Simulation summary

r²SCAN predicts that Fe4Pd7Pt [P-1] has a states at the Fermi level of 0.68 per eV per atom.
r2SCAN+U predicts that BaYCuCoO5 [P4mm] has an energy above hull of 0.0 meV/atom and a density of 6.23 g/cm³.
r2SCAN+rVV10 with HSE06 band edges predicts that a film of zinc-blende BN(110) on Tm2O3(110) (remark: 4f levels left out) has a valence offset (film less substrate) of 1.21 eV and a conduction offset (film less substrate) of 1.36 eV.
r²SCAN predicts that Li2O2Pd [Immm] has an electron density of states mass of 2.1 m_e, an effective density of conduction states at 300 K of 7.4e+19 per cm³, a distance to the next conduction band of 3.86 eV, a hole mass of 2.4 m_e, a hole density of states mass of 6.3 m_e and an effective density of valence states at 300 K of 4e+20 per cm³.
r²SCAN gives BiCaF5 [C2/c] an energy above hull of 137 meV/atom, a cohesive energy of 4.43 eV/atom, a density of 4.39 g/cm³ and a formation energy with spin-orbit coupling of -3.089 eV/atom.
r2SCAN+D4 gives Br2ClK3 [P-3m1] a lowest optical phonon at the zone centre (negative if imaginary) of 60.38 cm⁻¹, a mean electronic relative permittivity of 2.399, a long-wavelength refractive index (mean over directions) of 1.549 and a birefringence (extraordinary less ordinary index) of -0.002.
r²SCAN predicts that Nb4AuB2S [P-6m2] has a unscreened plasma energy of free electrons of 3.88 eV, a least unscreened plasma energy over polarisations of 3.47 eV, a lowest plasmon of 11.36 eV, a plasmonic quality −ε1/ε2 at 633 nm of 0.07, a sunlight absorbed by an opaque piece of 44 % and a daylight through a 10 nm film of 31 %.
r²SCAN predicts that LaSc2 [C2/m] has a volume of 29 Å³ per atom.
GGA-PBEsol gives ordered BaSe0.5Te0.5 [P4/nmm] a computed band gap of 1.4 eV.
r2SCAN with HSE06 band edges predicts that Li_i in Au2O11Se4 [C2/c] (at the chemical potentials of the host's decomposition phases) (remark: further charges may be stable) has a formation energy with Fermi level in mid gap of 0.55 eV.
r²SCAN gives La2NiPd3Sn4 [P-4m2] a field gradient Vzz (La) of 3.46 ×10²¹ V/m², a field gradient's asymmetry (La) of 0.03, a quadrupole coupling size (La) of 17.2 MHz, a highest NQR line (La) of 3.69 MHz, a field gradient Vzz (Ni) of -0.11 ×10²¹ V/m² and a field gradient's asymmetry (Ni) of 0.00.
r²SCAN gives CaCoIrSi2 [I-4m2] a volume of 16 Å³ per atom.
r²SCAN predicts that BiAlTaO6 [P312] has an electrons per atom (filled shells, Ta 5d) of 2.3, a band centre from the Fermi level (filled shells, Ta 5d) of -4.45 eV, an electrons per atom (filled shells, O 2p) of 5.0 and a band centre from the Fermi level (filled shells, O 2p) of -3.19 eV.
G0W0@r2SCAN (with r2SCAN's spin-orbit coupling added) predicts that Bi15F32O8Tl [P1] has a computed least direct gap by G0W0 with spin-orbit coupling of 4.76 eV and a computed excess of the least direct gap over the band gap by G0W0 with spin-orbit coupling of 0.00 eV.
r²SCAN gives Au2HfZn [Fm-3m] (remark: metallic, and in good metals electrons carry most of the heat) a bulk over shear modulus of 7.20, a longitudinal sound speed of 3.47 km/s, a transverse sound speed of 1.19 km/s, a mean sound speed of 1.35 km/s, a Debye temperature of 155 K and a minimum lattice thermal conductivity of 0.48 W/(m K).
r2SCAN+rVV10 predicts that CaCl8K6 [Fm-3m] has a field gradient Vzz (K) of 0.91 ×10²¹ V/m², a field gradient's asymmetry (K) of 0.65, a quadrupole coupling size (K) of 1.32 MHz, a highest NQR line (K) of 0.705 MHz and a field gradient Vzz (Ca) of 0.00 ×10²¹ V/m².
HSE06 with spin–orbit coupling predicts that BaGeZn [P63/mmc] has a undoped Seebeck coefficient with scattering by density of states (300 K) of 10 μV/K, a undoped Seebeck coefficient with scattering by density of states (600 K) of 21 μV/K and a undoped Seebeck coefficient with scattering by density of states (900 K) of 26 μV/K.
r²SCAN gives Al_Co in C2CoLa [P41] (12.5% Al doping) a lattice constant a of 3.873 Å, a lattice constant c of 14.57 Å, a mean distance from the doped site to its 4 nearest neighbours of 2.065 Å and a change in volume per atom of 1.219 %.
r²SCAN gives post-perovskite CaO3Pt (calculated at 600 K) a median speed (heat carriers along the best direction) of 2.7 km/s and a median lifetime (heat carriers along the best direction) of 5.5 ps.
r²SCAN gives Ba2GaIrO6 [Fm-3m] a sizes of spin moments (with spin-orbit coupling, Ir) of 0.65 μB and a net spin moment (with spin-orbit coupling) of 1.64 μB per formula unit.
HSE06+BSE predicts that GaO4Ta [C2/m] has a binding energy of the lowest direct exciton of 1.060 eV, an energy of the lowest bright exciton of 5.310 eV and a refractive index at 589 nm with excitons of 2.073.
r2SCAN+rVV10 gives La4SSe2Zn [P2/m] a mean Bader basin volume (La) of 24.1 Å³, a mean Bader basin volume (Zn) of 32.5 Å³, a mean Bader basin volume (Se) of 32.7 Å³ and a mean Bader basin volume (S) of 29.3 Å³.
r²SCAN predicts that Ba3ScTe2O9 [P-3m1] has a computed band gap of 0.0 eV.
r²SCAN gives Al2La3Si2 [Immm] a mean Bader basin volume (La) of 25.8 Å³, a mean Bader basin volume (Al) of 17.8 Å³ and a mean Bader basin volume (Si) of 33.8 Å³.
r²SCAN predicts that Rb3KCu4O4 [Imm2] (remark: doubtful) has a hole mass (harmonic mean over directions) of 0.758 m_e.
r2SCAN+rVV10 with HSE06 band edges gives N_i in BrNTh [P4/nmm] (Δμ at the growth limit of lowest defect ΔHf) (remark: further charges may be stable) a formation energy with Fermi level in mid gap of 3.77 eV.
r²SCAN gives B3H12Lu [Fm-3c] a distance to the next valence band of 0.00 eV.
r²SCAN predicts that AuIn3Pt2Y3 [P-62m] has a shear modulus of 44.9 GPa, a Young's modulus of 118 GPa, a Poisson ratio of 0.31, a density of 10.1 g/cm³, a hydrostatic bulk modulus of 104 GPa and a universal anisotropy index of 0.90.
r2SCAN+rVV10 gives LuOCl [R-3m] a hole mass (in the ab plane) of 3.6 m_e and a hole mass (along c) of 1.4 m_e.
r²SCAN predicts that CuSe3SrTi [Cmcm] has a site moments (Ti) of 0.90 μB.
r2SCAN+rVV10 predicts that Tl3Sc3PaS8 [R-3m] (at 300 K) has a lattice thermal conductivity within one 100 nm grain (a) of 1.4 W/(m K), a lattice thermal conductivity within one 100 nm grain (b) of 1.4 W/(m K) and a lattice thermal conductivity within one 100 nm grain (c) of 0.53 W/(m K).
HSE predicts that Ag2S6Ti2Zr [P-31m] has a computed least direct gap of 0.95 eV.